Formula & Symmetry & Case & Functional & Remark & MAE (positive for easy axis) [meV per atom] & MCA energy density (+ easy axis, − easy plane) [MJ/m³] & Atomic orbital magnetic moment (most magnetic element) [μ_B] \\
\hline
hexagonal IrNi5 & P-62m & +0.75% biaxial strain in the (0001) plane & DFT (PBEsol) & doubtful & 0.261 & 3.726 & 0.014 \\